First-principles data

crystal & space group & functional & magnetic anisotropy energy density [MJ/m³] & magnetic anisotropy energy (MAE) [meV per magnetic atom] & μ₀H_K [T] & magnetic hardness parameter κ & upper limit of the energy product [kJ/m³] & spin magnetization μ₀M [T] \\
\hline
Co$_9$ThSi$_2$ & I4$_1$/amd, No. 141 & r2SCAN with spin–orbit coupling & 0.60 & 0.063 & 1.5 & 0.89 & 190 & 0.98 \\